Ti2RuZn (space group P4/mmm); DFT (r2SCAN); CIELAB lightness L* 80; CIE a* -5; CIELAB b* 5; CIELAB chroma C* 7
Fe3Ni (space group R-3m, no. 166), (11-20)-oriented surface, outermost layer FeNi, subsurface 2 Fe; DFT (r2SCAN); work function 4.59 eV
BaCm2Si2S8 (space group Cc, no. 9); DFT (r2SCAN); spin splitting between the valence band edges 0.10 eV; E_CBM(opposite spin) − E_CBM 0.42 eV
Sr2MnMoO6 (space group P2_1/c, no. 14); r2SCAN+U and HSE06; ion-clamped dielectric constant 4.81; ionic dielectric constant 29.2; refractive index (RI) 2.19; refractive index anisotropy (Δn) 0.008; reflectivity below the band gap 0.140; optical polarizability 17.2 Å³ per formula unit
Te in place of N at the interface of Al0.25Ga0.75N on GaN(0001), 2.85×10¹⁴ per cm²; DFT (r2SCAN); segregation energy E_seg from the GaN interior -0.02 eV; segregation energy E_seg from the Al0.25Ga0.75N interior -0.29 eV; partition energy in Al0.25Ga0.75N relative to GaN 0.27 eV; shift in band alignment of Al0.25Ga0.75N with respect to GaN 0.15 eV
Ba2Cu2Zn15 (space group R-3m, no. 166); DFT (r2SCAN); CIELAB lightness L* 87; CIE a* -1; CIELAB b* 0.00; CIELAB chroma C* 1
Y5PdSe4 (space group C2/m, no. 12); DFT (r2SCAN); bare Drude plasma energy 2.51 eV; smallest principal Drude plasma energy ħω_p 1.78 eV; first (lowest) plasmon energy 12.52 eV; localized surface plasmon resonance quality factor −ε1/ε2 at 633 nm 0.49; solar absorptance of an opaque sample 51 %; visible light transmittance of a 10 nm film 61 %
TlCoZrSe3 (space group P21/m); r2SCAN+rVV10; cell volume per atom 24.4 Å³ per atom